First-principles data

[r²SCAN+rVV10] ZnMoS4 (space group P2/c, #13): volume of the unit cell (12 atoms) = 244.3 Å³
[PET-OMAD-S (machine-learned potential)] BaCaGa (space group P-1, #2): cell volume = 204.7 Å³, number of formula units Z = 2
[DFT-r2SCAN] La4ZnGa2 (space group R-3m, #166): volume of the conventional unit cell (hexagonal axes) = 617.4 Å³, number of atoms in the cell = 21
[DFT-r2SCAN] TiV3In2 (space group Amm2): conventional cell volume (12 atoms) = 197.4 Å³
[r²SCAN+D4] Cr2GaC (space group P63/mmc): volume of the unit cell = 93.84 Å³, number of formula units Z = 2
[LAK] Sr2ZrTiO6 (space group Fm-3m): volume of the conventional unit cell = 533.9 Å³, number of formula units Z = 4
[DFT-r2SCAN] Hg3Ge20Si3 (space group Pm-3n, #223): unit cell volume (Z = 2) = 1178 Å³
[DFT-HSE06] antifluorite Rb2O: cell volume V = 310.8 Å³, number of formula units Z = 4, volume per atom = 25.90 Å³